{"formula": "monoclinic ordered In₀.₇₅Ga₀.₂₅P", "sg": "#8", "xc": "PBE", "unit cell volume [Å³]": 399.6, "number of atoms in the cell": 16}
{"formula": "CuHf4N3", "sg": "R-3m", "xc": "r2SCAN", "unit cell volume (hexagonal axes) [Å³]": 316.1, "number of atoms in the cell": 24, "volume per atom [Å³]": 13.17}